| Crystal | Symmetry | System | Method | Remark | Result |
|---|---|---|---|---|---|
| cubic Cu4InGe | F-43m, cubic | - | r2SCAN meta-GGA | - | real part ε1 of the complex permittivity for 633 nm light -18; imaginary relative permittivity (2nk) at 633 nm 24 |
| monoclinic C2H8AgClN2O4 | P21/c, monoclinic | - | r2SCAN+rVV10 | - | average volume of silver atoms by Bader partitioning 21.9 Å3; average volume of carbon atoms by Bader partitioning 7.4 Å3; average volume of oxygen atoms by Bader partitioning 15.5 Å3; average volume of nitrogen atoms by Bader partitioning 12.2 Å3; average volume of hydrogen atoms by Bader partitioning 4.3 Å3; average volume of chlorine atoms by Bader partitioning 5.4 Å3 |
| Na6AsPS8 | Pm | +2% uniaxial strain along [001] | SG4 | doubtful | electron effective mass m* 1.84 m_0 |
| trigonal Cs3SrHg2F9 | P-3m1, trigonal | - | HSE06 hybrid DFT | - | calculated Eg^dir 4.00 eV; calculated band gap with SOC 3.88 eV; calculated minimum direct band gap with spin-orbit coupling 3.88 eV |
| TlCu2MoCl8 | P-1 | - | r2SCAN+U+rVV10 | - | hole effective mass mh* at 6° from [001] 2.9 m_0; hole effective mass at 4° from the a axis 13 m_0 |
| orthorhombic CuPdO2 | Pmna, orthorhombic | - | r2SCAN meta-GGA | - | E_above_hull 0.0 meV/atom; E_coh 4.13 eV atom⁻¹; crystallographic density Dx 7.25 g/cm^3 |
| triclinic NbS2F2 | P-1, triclinic | - | r2SCAN+rVV10 | - | single-crystal elastic constant C24 0.6 GPa; single-crystal elastic constant C25 -2.7 GPa; single-crystal elastic constant C26 1.3 GPa; single-crystal elastic constant C34 -0.8 GPa; single-crystal elastic constant C35 1.3 GPa; single-crystal elastic constant C36 2.0 GPa |
| carbon dioxide-I | - | under 6 GPa | LAK | - | electron effective mass m* 0.73 m_0 |
| tetragonal NbRh3Ga2 | P4/mmm, tetragonal | - | r2SCAN meta-GGA | - | free-carrier plasma frequency 5.24 eV; rms band velocity at the Fermi level 6.81 ×10⁵ m/s; product of electrical resistivity ρ and carrier mean free path λ 12.6 ×10⁻¹⁶ Ω m²; lowest Drude plasma frequency 4.87 eV; Drude plasma energy (maximum over directions) 5.42 eV; resistivity–mean free path product along the best axis 11.3 ×10⁻¹⁶ Ω m² |
| monoclinic RbZnFe2Br8 | C2/m, monoclinic | - | r2SCAN+U+rVV10 | - | V/N 31 Å³ per atom |
| kieserite-type H2MnSeO5 | - | substitutional Bi impurity at the Mn site, 1 out of 4 | r2SCAN+rVV10 | not the ground state | calculated widest DOS gap near the Fermi level EF 1.296 eV; calculated ε(lowest unoccupied) − ε(highest occupied) 1.296 eV |
| monoclinic TlIn3S5 | C2/m, monoclinic | - | r2SCAN meta-GGA | - | single-crystal elastic constant C11 49.1 GPa; single-crystal elastic constant C12 16.3 GPa; single-crystal elastic constant C13 29.6 GPa; single-crystal elastic constant C22 89.1 GPa; single-crystal elastic constant C23 31.1 GPa; single-crystal elastic constant C33 69.4 GPa |